At the PBEsol level, the (010) monoclinic ordered AlP₀.₂₅As₀.₂₅Sb₀.₅ surface [Cm] (thickness t = 6.2 Å) shows a surface energy of 0.74 J/m².